Calculated properties

tetragonal Sc₄ZrFe₅ (space group No. 123), at 4 GPa; PBEsol; volume per atom: 14.3 Å^3/atom
orthorhombic Ba₂BiInSe₅(100) surface (space group No. 36), Ba₂BiInSe₅-terminated, with Ba₂BiInSe₅ beneath, from the bulk band edges; r²SCAN+rVV10; surface ionization potential: 4.96 eV
orthorhombic La₆Ag₅Al (space group No. 65); r2SCAN (remark: metallic, and in good metals electrons carry most of the heat); bulk/shear modulus ratio: 3.07; longitudinal wave velocity: 3.31 km s⁻¹; transverse elastic wave velocity v_t: 1.58 km s⁻¹; average speed of sound: 1.77 km s⁻¹; θ_Debye: 174 K; κ_ph,min: 0.39 W m-1 K-1
olivine iron silicon sulfide; r2SCAN; effective mass of holes in the b direction: 6.1 m_0; m_h* (∥ c): 6.2 m_0; hole mass along the a-axis: 17 m_0
trigonal PbMnVCl₆ (space group No. 163); r²SCAN + spin-orbit coupling; V orbital moment for magnetization along the c axis: -0.035 Bohr magnetons; orbital magnetic moment of vanadium with spins along [1 1̄ 0]: -0.034 Bohr magnetons
ScF₃ (110)/TiO₂ (112) (I4₁/amd); r²SCAN+rVV10; W_sep: 1.44 J/m^2; shortest interatomic distance across the interface: 1.95 Å; interface dipole (ID): 0.890 eV
Hf₃Rh₅/In₂AsP (001) metal-semiconductor junction; r²SCAN with HSE06 band edges (remark: this method failed its lab check); Φ_Bn: -0.06 eV; Φ_Bp: 0.81 eV
rhombohedral Tl₂U₃NpO₁₂ (space group No. 166); r2SCAN; electron effective mass for density of states calculations: 6.9 m_0; 300 K effective density of conduction-band states N_C: 4.5e+20 per cm³; energy distance to the next-lowest conduction band with the same spin orientation: 0.02 eV; separation between the spin-up and spin-down conduction band minima: 0.02 eV; hole DOS effective mass: 15 m_0; valence-band effective DOS at 300 K: 1.5e+21 per cm³
hexagonal ScCuZn (space group No. 189); r2SCAN; average net Bader charge per Sc atom: 1.56 e; average net Bader charge per Cu atom: -1.10 e; average net Bader charge per Zn atom: -0.45 e
monoclinic MgCdTe₂ (space group No. 8); r²SCAN+rVV10; occupation n_4d per Cd atom: 10; normalized first moment of the occupied Cd 4d projected density of states about the VBM: -8.00 eV; occupation n_5s per Te atom: 1.9; normalized first moment of the occupied Te 5s projected density of states about the VBM: -10.42 eV; occupation n_5p per Te atom: 5.2; normalized first moment of the occupied Te 5p projected density of states about the VBM: -1.69 eV
tetragonal Co₂PdPtSi₂ (space group No. 99); r2SCAN; electronic density of states at the Fermi level N(E_F): 0.64 per eV per atom
orthorhombic La₂AgIn (space group No. 25); r2SCAN; imaginary dielectric function ε_2 (interband only) at 0.5 eV: 65; imaginary dielectric function ε_2 (interband only) at 0.75 eV: 46; imaginary dielectric function ε_2 (interband only) at 1 eV: 35; imaginary dielectric function ε_2 (interband only) at 1.25 eV: 34; imaginary dielectric function ε_2 (interband only) at 1.5 eV: 29; imaginary dielectric function ε_2 (interband only) at 2 eV: 18